B2 Lu2 Na2 O10 Te1 (P2$_1$/c) by r²SCAN → n(Te 5s) per atom summed over filled states 0.7, Te 5s-band center vs. VBM (occupied states) -9.58 eV, n(Te 5p) per atom summed over filled states 1.3, Te 5p-band center vs. VBM (occupied states) -5.56 eV, n(O 2p) per atom summed over filled states 5.0, O 2p-band center vs. VBM (occupied states) -2.41 eV
CaAg2GaF8 (P2/m) by r²SCAN → stiffness coefficient c$_{46}$ 4.9 GPa
Bi4 Mg1 O9 (P2/c) by r²SCAN → Bi RMS displacement per axis at 298 K 0.080 Å, Mg RMS displacement per axis at 298 K 0.116 Å, O RMS displacement per axis at 298 K 0.108 Å
K1 S2 Sc1 (P6$_3$/mmc) by SevenNet-l3i5 (machine-learned potential) → incompressibility 52 GPa
Mo2 S2 Se1 Te1, 2D sheet by BEEF-vdW (remark: doubtful) → conduction band minimum below the vacuum level 3.83 eV
Al1 Co6 Ge1 (P4/mmm) by r²SCAN → volume per atom 11.3 Å³ per atom
Al1 Sr4 Zn3 (Pmm2) by r²SCAN → magnetization M 0.09 Bohr magnetons per atom
Ag1 Au3 La6 (Amm2) by r²SCAN → isotropic aggregate V$_S$ 1.436 km/s, Debye temperature from elastic wave velocities 155.4 K
Cd3 O2 S1 (Cc) by HSE06 → E$_{form}$ -0.90 eV atom⁻¹
La1 P1 S1 (Pnma) by r2SCAN shifted to the HSE06 gap → refractive index n$_a$ at 589 nm 3.32, index of refraction along b at a wavelength of 589 nm 3.56, refractive index along the c axis at 589 nm 3.05
Al1 As1 In3 P3 (Cm) by PBEsol (remark: doubtful) → ε$_∞$ (isotropic average) 10.97, static refractive index n(0) averaged over directions 3.312
Ni4PtCu15 (P4/mmm) by r²SCAN → mean Bader basin volume V$_{Bader}$ of Ni 11.4 Å3, mean Bader basin volume V$_{Bader}$ of Pt 17.4 Å3, mean Bader basin volume V$_{Bader}$ of Cu 11.0 Å3